Calculations on hexagonal ZrFe3 in P63/mmc, no. 194 with r²SCAN yield a total magnetic moment of 6.0 μB/formula unit.
Calculations on hexagonal Fe3Sn with r²SCAN yield a magnetic moment of 7.86 μB per formula unit.
Calculations on hexagonal AgCd in P-62m, no. 189 with r²SCAN yield a magnetic moment of 0.00 μB/formula unit.
With r2SCANh, we obtain for monoclinic BaPd2S4 in P21/m, no. 11 a total spin moment per formula unit of 0.00 μB.
With r²SCAN, we obtain for monoclinic KNbWO6 in Cc, no. 9 a magnetic moment of 0.00 μB per formula unit.
Calculations on Li2CuO2 in C2/m with r²SCAN yield a net moment of 0.00 μB/formula unit.
With r²SCAN, we obtain for Ca2PaRu2 in I4/mmm a total magnetic moment per formula unit of 0.00 μB.
With PBEsol+SOC, we obtain for tetragonal Hf2CoPd9 in P4/mmm, no. 123 (remark: another spin order may be lower) a net magnetic moment per formula unit of 2.92 μB.
With r2SCAN+rVV10, we obtain for Be4AlAsSe4 in I-4 a magnetic moment of 0.00 μB per formula unit.
Calculations on trigonal LiYMg18Se20 in P3m1, no. 156 with r2SCAN+rVV10 yield a net magnetic moment of 0.00 μB per formula unit.
Calculations on GaSnF5 in C2/c with r²SCAN yield a total magnetic moment of 0.00 μB per formula unit.
With r²SCAN, we obtain for TiNb2C2 in C2/c a net moment of 0.00 μB per formula unit.
Calculations on NH6PO4 in I-42d with r2SCAN+rVV10 yield a net moment of 0.00 μB/formula unit.
With PBEsol+SOC, we obtain for GdAu2Si2 in I4/mmm (remark: other calculations of this phase find no net moment) a net magnetic moment per formula unit of 6.87 μB.
With r²SCAN, we obtain for tetragonal LaBiSe in P4/nmm, no. 129 a total magnetic moment of 0.00 μB/formula unit.
Calculations on ScPdGe in P-62m with r2SCAN+rVV10 yield a magnetic moment of 0.00 μB per formula unit.
Calculations on cubic Pt3Si7 in Im-3m, no. 229 with r²SCAN yield a net moment per formula unit of 0.00 μB.
Calculations on tetragonal Ti3AuRh2 in P4/mmm, no. 123 with HSE yield a net magnetic moment per formula unit of 2.40 μB.
Calculations on hexagonal Ta3AsS6 in P6322, no. 182 with r2SCAN+rVV10 yield a magnetic moment of 0.00 μB per formula unit.
Calculations on orthorhombic CaCo2O4 in Cmcm, no. 63 with r2SCAN+U yield a total spin moment of 0.00 μB per formula unit.
With GGA-PBE, we obtain for Sr3FeN3 in P63/m (remark: not the ground state) a magnetic moment per formula unit of 2.12 μB.
With r2SCAN+D4, we obtain for L12 LuPt3 a total spin moment of 0.00 μB/formula unit.
With PBE+D3(BJ), we obtain for monoclinic AgP2VSe6 in C2, no. 5 a net moment of 2.0 μB/formula unit.
Calculations on trigonal Cs2CoVCl6 in P-3m1, no. 164 with r²SCAN yield a magnetic moment of 0.00 μB/formula unit.